Sr$_{5}$PtBi$_{3}$ in P6$_{3}$/mcm, (11$\bar{2}$2) facet by r2SCAN+rVV10 -> surface IP 3.40 eV
Pm-3m HfRu(110) on C2/c Ta2O5(110) by r2SCAN+rVV10 -> minimum interfacial distance 2.11 Å, interface dipole (ID) 0.887 eV
Ag$_{3}$(PO$_{4}$)$_{2}$ in P1 by r2SCAN -> calculated band-gap energy 0.17 eV
VOsO4 in #109 by r2SCAN+U -> maximum altermagnetic splitting ΔE$_{max}$ 0.43 eV, avg. altermagnetic splitting ΔE$_{avg}$ 0.112 eV, energy of the lowest non-altermagnetic order relative to the lowest altermagnetic order 6.6 meV per magnetic atom
indium orthovanadate (InVO$_{4}$) in Pnc2 by PET-OMat-S (machine-learned potential) -> relative total energy (Cmcm phase taken as zero) 68.33 meV per atom
Sr$_{2}$MgAs$_{2}$ in Ibam by r2SCAN+rVV10 shifted to the HSE06 gap -> calculated onset energy in excess of the band gap E$_{g}$ 0.07 eV, direct absorption onset at α = 10 μm⁻¹ 2.66 eV, α$_{direct}$ at λ = 589 nm 1.7 per μm, ideal solar cell efficiency η (thickness L = 0.5 μm, direct absorption) 22.0 %
HfTiWN3 in I4mm by HSE06 (remark: doubtful: it includes the strain energy of another functional's geometry) -> formation energy from the elements -1.12 eV atom⁻¹
Fe$_{6}$Co in I4/mmm by r2SCAN -> local magnetic moment on Co 1.90 μ_B
IrCu$_{5}$Zn$_{6}$ in Cmmm by r2SCAN -> ratio of absorption cross-section to particle volume for a small sphere suspended in water at wavelengths of 400 to 700 nm 21 μm²/μm³, ratio of absorption cross-section to particle volume for a small sphere suspended in water at wavelengths of 700 to 1350 nm 2.7 μm²/μm³
La$_{5}$Si$_{3}$O$_{13}$ in P6$_{3}$/m by r2SCAN shifted to the HSE06 gap -> refractive index at 589 nm (E ⊥ c) 1.68, refractive index n in the crystallographic c direction at λ = 589 nm 1.69
stibivanite-2M (VSb$_{2}$O$_{5}$), at 600 K by r2SCAN+U -> median phonon group velocity (heat-carrying modes, minimum-κ direction) 1.2 km s⁻¹, median lifetime of heat-carrying phonons along the direction of lowest thermal conductivity 2.8 ps
Sc4N2Se3 in C2/m by r2SCAN -> centroid of the Sc-projected phonon DOS 239 1/cm, centroid of the N-projected phonon DOS 485 1/cm, centroid of the Se-projected phonon DOS 143 1/cm
Na$_{2}$Cr$_{2}$AsSe$_{6}$ in C2/m by r2SCAN -> effective density of states in the valence band at room temperature 1.6e+20 cm⁻³, separation of the two highest valence bands in the VBM spin channel 0.38 eV, E$_{VBM}$ − E$_{VBM}$(opposite spin) 0.23 eV
WO(SO$_{4}$)$_{2}$ in P2$_{1}$/c by r2SCAN and r2SCAN+rVV10 -> highest polar longitudinal optical phonon frequency 1436 1/cm
MgCuAs in P3m1, neutral copper vacancy (V$_{\mathrm{Cu}}$) (10-fold site), 54-atom cell by PBEsol (remark: doubtful: the average over energy may be far from the value at the Fermi level itself, and can even change the other way) -> density of electronic states g(E) within roughly 0.4 eV on either side of the Fermi level 0.094 states/eV per atom
ZrIr$_{2}$Ga in I4/mmm by r2SCAN -> room-temperature resistivity 11.4 μΩ cm